DFT results

| formula | symmetry | theory | result |
|---|---|---|---|
| HgAl2Se4 | Fd-3m | HSE06 | conventional cell volume 1283 Å³; number of formula units Z 8; volume per atom 22.91 Å³ |
| Ti4P5 | I4/m | HSE06 | conventional cell volume (Z = 2) 294.1 Å³ |
| TaTiC2 | P4/mmm | revPBE | conventional cell volume 43.49 Å³; number of formula units Z 1 |
| Al2B2N3As | P3m1 | r2SCAN+rVV10 | conventional cell volume (Z = 1) 104.6 Å³ |
| Ag2Zn3Ga2 | C2/m | r2SCAN | conventional cell volume (14 atoms) 225.4 Å³ |
| rubidium copper trifluoride | P4/mbm | r2SCAN | conventional cell volume (Z = 2) 141.9 Å³ |
| ordered Bi2Se2.5S0.5 | C2/m | r2SCAN+rVV10 | conventional cell volume (20 atoms) 594.4 Å³ |
| LaNiAsN | P-6m2 | r2SCAN | conventional cell volume 64.64 Å³; number of formula units Z 1; volume per atom 16.16 Å³ |
| La2FeGa6 | Fm-3m | PBEsol | conventional cell volume 687.6 Å³; number of formula units Z 4 |
| NbTaTi2Si4 | Pmmm | PET-OMAD-S (machine-learned potential) | conventional cell volume 118.9 Å³; number of formula units Z 1 |
| Ti3Ru | Pm-3n | PET-MAD-S 1.6 (machine-learned potential) | conventional cell volume 125.5 Å³; number of atoms in the cell 8 |
| Ba2SrCaSe3S | Pm | HSE06 | conventional cell volume (8 atoms) 252.0 Å³ |
| Sr11Mg2Si10 | C2/m | r2SCAN | conventional cell volume 1292 Å³; number of formula units Z 2; volume per atom 28.08 Å³ |
| BeMg3Te4 | Cm | AM05 | conventional cell volume 489.5 Å³; number of atoms in the cell 16 |
| LiMn4GaAs4 | I-42m | r2SCAN | conventional cell volume 415.2 Å³; number of atoms in the cell 20 |
| TlVO2F2 | Amm2 | r2SCAN | conventional cell volume 179.3 Å³; number of atoms in the cell 12 |
| Cd5S2SeTe2 | R-3m | PET-MAD-S 1.6 (machine-learned potential) | conventional cell volume (hexagonal axes) 712.4 Å³; number of atoms in the cell 30 |
| Mo2SiGe | Cmmm | r2SCAN | conventional cell volume 119.1 Å³; number of formula units Z 2; volume per atom 14.89 Å³ |
| Pb2SnNb3O9 | P-3m1 | MACE-MPA-0 (machine-learned potential) | conventional cell volume 209.2 Å³; number of formula units Z 1 |
| Ca2ZrSnO6 | P4/mmm | PBE | conventional cell volume 137.1 Å³; number of formula units Z 1 |
| TiVN | P4/nmm | r2SCAN | conventional cell volume 65.88 Å³; number of atoms in the cell 6; volume per atom 10.98 Å³ |
| In3P2Sb | C2221 | PET-MAD-S 1.6 (machine-learned potential) | conventional cell volume 683.3 Å³; number of formula units Z 4 |
| Mg2ZrSc5Ru4 | I4/mmm | r2SCAN | conventional cell volume (24 atoms) 457.0 Å³ |
| B2 IrAl | - | PBE | conventional cell volume 27.43 Å³; number of formula units Z 1; volume per atom 13.72 Å³ |
| C15 CaPd2 | Fd-3m | PET-OMat-S (machine-learned potential) | conventional cell volume 463.7 Å³; number of formula units Z 8; volume per atom 19.32 Å³ |
| scheelite calcium tungstate | - | r2SCAN | conventional cell volume 312.0 Å³; number of atoms in the cell 24 |
| Zn2SnSiN4 | Pmn21 | r2SCAN | conventional cell volume 187.7 Å³; number of formula units Z 2 |
| Ir2Ni2GeSi | P4mm | PBEsol | conventional cell volume 75.59 Å³; number of atoms in the cell 6; volume per atom 12.60 Å³ |
| Li12BiSb3 | Pm-3m | r2SCAN | conventional cell volume (16 atoms) 284.1 Å³ |
| HfSnSSe3 | Cm | PET-OMat-S+D3(BJ) (machine-learned potential) | conventional cell volume (Z = 2) 294.0 Å³; volume per atom 24.50 Å³ |
| Nb2GaP | R-3m | OFR2 | conventional cell volume (hexagonal axes) 201.8 Å³; number of formula units Z 3; volume per atom 16.82 Å³ |
| Ag2ZnSn | P4/mmm | r2SCAN | conventional cell volume 75.52 Å³; number of atoms in the cell 4 |